- VMn<sub>2</sub>O<sub>6</sub> in P4<sub>2</sub>/mnm, 600 K: r²SCAN+U median phonon mean free path for heat conduction 21 nm, v<sub>median</sub> of heat-carrying phonons 4.9 km/s, median phonon lifetime (heat-carrying modes) 3.7 ps
- NH<sub>6</sub>VP<sub>2</sub>O<sub>6</sub> in Cmc2<sub>1</sub>: r²SCAN+U+rVV10 and HSE06 (remark: signs depend on the cell's orientation) d<sub>15</sub> 15.0 pC/N, d<sub>24</sub> 8.2 pC/N, d<sub>31</sub> -0.2 pC/N, d<sub>32</sub> -1.1 pC/N, d<sub>33</sub> 6.8 pC/N